First-principles data

Crystal, Space group, Case, Functional, ω at 50% κ_ph accumulation (100 nm grains) [cm-1], ω at 90% κ_ph accumulation (100 nm grains) [cm-1]
YbBr2, Pbca, at 300 K, r2SCAN+rVV10, 32, 98
TaOF3, Cmcm, at 300 K, r2SCAN+rVV10, 87, 304
high-temperature La2WO6, -, temperature: 300 K, DFT (r2SCAN), 41, 172
Pb2CdTeO6, C2/c, at 300 K, DFT (r2SCAN), 42, 354
La2CoTiO6, P21/c, temperature: 300 K, r2SCAN+U, 64, 223
ZnPdF6, R-3, temperature: 600 K, DFT (r2SCAN), 68, 148
CaAg2O4, I41/a, at 600 K, DFT (r2SCAN), 79, 198
double perovskite LiSm2OsO6, -, temperature: 300 K, DFT (r2SCAN), 61, 160
Ag2Cu2TeO6, C2/m, temperature: 300 K, DFT (r2SCAN), 102, 230
Mg2GeI6, P-31m, temperature: 300 K, r2SCAN+rVV10, 35, 66
YBi2O4Br, P4/mmm, temperature: 600 K, DFT (r2SCAN), 69, 331
ErAsTe, Pnma, temperature: 600 K, DFT (r2SCAN), 60, 118
K2NaAlP2, Ibam, temperature: 300 K, r2SCAN+rVV10, 68, 202
Sr4Hf3SnO12, P-1, temperature: 600 K, DFT (r2SCAN), 73, 333
gamma′-gallium selenide, -, temperature: 600 K, r2SCAN+rVV10, 60, 110
orthorhombic LaFeO3, Pnma, at 300 K, r2SCAN+U, 70, 327
NaLi3GeO4, I41/a, at 300 K, DFT (r2SCAN), 56, 143
CoCrS3, P21/m, temperature: 300 K, DFT (r2SCAN), 104, 203
InGaS3, P61, at 600 K, DFT (r2SCAN), 33, 68
Ge8Se7S, P-1, at 300 K, r2SCAN+rVV10, 45, 91
BaPt2P3, P21/c, temperature: 600 K, DFT (r2SCAN), 72, 190
LaMg2VN4, Pmn21, temperature: 600 K, DFT (r2SCAN), 66, 296
α-magnesium hydride, -, temperature: 300 K, DFT (r2SCAN), 187, 497
CdAlSbSe, R3m, at 300 K, r2SCAN+rVV10, 58, 102
CuPS3, P42/mnm, at 300 K, DFT (r2SCAN), 45, 87
InAlRuO6, P-31c, temperature: 300 K, DFT (r2SCAN), 98, 226
Cs2SiSe4, C2/m, temperature: 300 K, r2SCAN+rVV10, 26, 53
NiSbAsO6, P-31c, at 600 K, r2SCAN+U, 101, 306
Cu2InAlSe4, I-42m, at 300 K, DFT (r2SCAN), 43, 84
Na2CdTeS, P3m1, temperature: 300 K, r2SCAN+rVV10, 41, 148
InGa2N3, Cmc21, temperature: 600 K, DFT (r2SCAN), 123, 229
Rb2NaP, P63/mmc, temperature: 300 K, r2SCAN+rVV10, 45, 146